DFT results

La4Sn2N (I4/mmm) / r2SCAN / elastic shear modulus 30.5 GPa / E 78.8 GPa / Poisson coefficient 0.29 / ρ 6.31 g/cm^3 / hydrostatic bulk modulus 62.9 GPa / Ranganathan–Ostoja-Starzewski anisotropy index 0.46
zinc-blende FeN (F-43m) / PBEsol / elastic shear modulus 78 GPa / E 215 GPa
GdPtSn (#189) / r2SCAN / elastic shear modulus 56.5 GPa / E 146 GPa / Poisson coefficient 0.29 / ρ 11.8 g/cm^3 / hydrostatic bulk modulus 116 GPa / Ranganathan–Ostoja-Starzewski anisotropy index 0.15
Ba3Al2As4 (#62) / r²SCAN+rVV10 / elastic shear modulus 24.8 GPa / E 62.4 GPa / Poisson coefficient 0.26 / ρ 4.88 g/cm^3 / hydrostatic bulk modulus 42.5 GPa / Ranganathan–Ostoja-Starzewski anisotropy index 0.08 [measured: Ba3Al2As4 (orthorhombic): density 4.909 g/cm³ (200 K, from X-ray cell)]
LiSi3N4 (Pbcn) / r2SCAN / elastic shear modulus 119 GPa / E 287 GPa
PtIn (#12) / r2SCAN / elastic shear modulus 49 GPa / E 131 GPa
Sc7SnS5 (#63) / r2SCAN / elastic shear modulus 46.9 GPa / E 121 GPa / Poisson coefficient 0.29 / ρ 3.96 g/cm^3 / hydrostatic bulk modulus 96.7 GPa / Ranganathan–Ostoja-Starzewski anisotropy index 0.61
Nb2PtSn (P4/mmm) / r2SCAN / elastic shear modulus 43.6 GPa / E 121 GPa / Poisson coefficient 0.39 / ρ 11.7 g/cm^3 / hydrostatic bulk modulus 191 GPa / Ranganathan–Ostoja-Starzewski anisotropy index 12
GdPd2In (Fm-3m) / r2SCAN / elastic shear modulus 27.0 GPa / E 75.0 GPa / Poisson coefficient 0.39 / ρ 10.3 g/cm^3 / hydrostatic bulk modulus 110 GPa / Ranganathan–Ostoja-Starzewski anisotropy index 0.01
cobalt digermanide (CoGe2) (#140) / r2SCAN / elastic shear modulus 80 GPa / E 203 GPa
Ti4TaPt5 (#123) / r2SCAN / elastic shear modulus 105 GPa / E 271 GPa / Poisson coefficient 0.30 / ρ 14.4 g/cm^3 / hydrostatic bulk modulus 221 GPa / Ranganathan–Ostoja-Starzewski anisotropy index 0.93
Nb4MoS8 (#194) / r2SCAN / elastic shear modulus 67.8 GPa / E 164 GPa / Poisson coefficient 0.21 / ρ 5.03 g/cm^3 / hydrostatic bulk modulus 92.3 GPa / Ranganathan–Ostoja-Starzewski anisotropy index 0.11